| Formula | Symmetry | Functional | Result |
|---|---|---|---|
| Cl8Na6Ni | No. 225 | r²SCAN+U | unit cell volume 1369 Å³; number of formula units Z 4 |
| CoNiSn2 | P-3m1 | HSE03+SOC | unit cell volume (4 atoms) 66.92 Å³ |
| AlCu2Ti | No. 225 | HSE06 | unit cell volume 216.5 Å³; number of formula units Z 4; volume per atom 13.53 Å³ |
| Fe8B3C | P422 | OFR2 | unit cell volume 105.6 Å³; number of formula units Z 1 |